Computed values

Compound, Space group, Functional, Result
orthorhombic Al4As2O9, "Pbam, orthorhombic", r2SCAN, O 2p electron count per atom (filled states) 5.1; centre of gravity of the occupied O 2p states with respect to the top of the valence band -3.33 eV
monoclinic Y3RuGa3, "C2/m, monoclinic", r2SCAN, Y 4d electron count per atom (filled states) 1.9; Y 4d-band center vs. E_F (occupied states) -1.79 eV; Ru 4d electron count per atom (filled states) 7.5; Ru 4d-band center vs. E_F (occupied states) -1.85 eV; Ga 4s electron count per atom (filled states) 1.1; Ga 4s-band center vs. E_F (occupied states) -6.40 eV
orthorhombic MgPtO2, "Cmmm, orthorhombic", r2SCAN, Pt 5d electron count per atom (filled states) 8.3; Pt 5d-band center vs. E_F (occupied states) -2.82 eV; O 2p electron count per atom (filled states) 5.2; O 2p-band center vs. E_F (occupied states) -3.79 eV
Sr2MnCu3As4, P-4m2, r2SCAN, As 4p electron count per atom (filled states) 4.3; As 4p-band center vs. E_F (occupied states) -3.48 eV
orthorhombic Co2CrS4, "Imma, orthorhombic", r2SCAN, Co 3d electron count per atom (filled states) 7.5; centre of gravity of the occupied Co 3d states with respect to the top of the valence band -2.35 eV; Cr 3d electron count per atom (filled states) 4.7; centre of gravity of the occupied Cr 3d states with respect to the top of the valence band -2.47 eV; S 3p electron count per atom (filled states) 4.7; centre of gravity of the occupied S 3p states with respect to the top of the valence band -3.82 eV
rhombohedral CeTh4O10, "R-3m, rhombohedral", r2SCAN, Ce 5d electron count per atom (filled states) 1.3; centre of gravity of the occupied Ce 5d states with respect to the top of the valence band -2.38 eV; Ce 4f electron count per atom (filled states) 0.9; centre of gravity of the occupied Ce 4f states with respect to the top of the valence band -0.92 eV; Th 6d electron count per atom (filled states) 1.3; centre of gravity of the occupied Th 6d states with respect to the top of the valence band -2.53 eV
orthorhombic C6H12Cl2GeSe2, "Cmc2_1, orthorhombic", r2SCAN+rVV10, Ge 4s electron count per atom (filled states) 1.8; centre of gravity of the occupied Ge 4s states with respect to the top of the valence band -6.60 eV; Ge 4p electron count per atom (filled states) 1.8; C 2p electron count per atom (filled states) 3.3; H 1s electron count per atom (filled states) 0.7; centre of gravity of the occupied H 1s states with respect to the top of the valence band -6.43 eV
tetragonal Y2NbIr4Si3, "P-4m2, tetragonal", r2SCAN, Y 4d electron count per atom (filled states) 2.0; Y 4d-band center vs. E_F (occupied states) -2.86 eV; Nb 4d electron count per atom (filled states) 4.2; Nb 4d-band center vs. E_F (occupied states) -3.08 eV; Ir 5d electron count per atom (filled states) 8.1; Ir 5d-band center vs. E_F (occupied states) -3.55 eV